Simulation summary

With r2SCAN, we obtain for monoclinic ZnSnF4 (C2/c) an electron effective mass of 1.20 m_e.
With r2SCAN+rVV10, we obtain for sulvanite-type Cu3NbTe4 an electron effective mass of 1.00 m_e.
Calculations on C24H18Cl2N4O2 (P-1) with r2SCAN+rVV10 yield an electron effective mass of 2.20 m_e.
Calculations on alpha-Bi2SeO5 (Aem2) (+1.8% shear strain between [001] and [100]) with r2SCAN+D3(BJ) yield an electron effective mass of 0.75 m_e.
With r2SCAN+rVV10, we obtain for monoclinic Zn4(P2Se6)3 (C2/m) an electron effective mass of 1.90 m_e.
Calculations on cubic Y3ScRh4Te4 (P-43m) with SCAN yield an electron effective mass of 0.09 m_e.
Calculations on Ba(OH)2·H2O (Pmc21) with r2SCAN+rVV10 yield an electron effective mass of 0.50 m_e.
With r2SCAN+D3(BJ), we obtain for triclinic In4SiGe3O14 (P1) (remark: doubtful: the cell isn't fully relaxed) an electron effective mass of 0.29 m_e.
With r2SCAN+rVV10, we obtain for monoclinic La4N2Se3 (C2/m) an electron effective mass of 0.74 m_e.
With r2SCAN, we obtain for rhombohedral Cu3VO3Te (R3m) an electron effective mass of 2.73 m_e.
With r2SCAN, we obtain for Rb2ZnH4 (Pnma) an electron effective mass of 0.61 m_e.
Calculations on orthorhombic Ca5BC4Cl3 (Cmcm) with r2SCAN yield an electron effective mass of 0.83 m_e.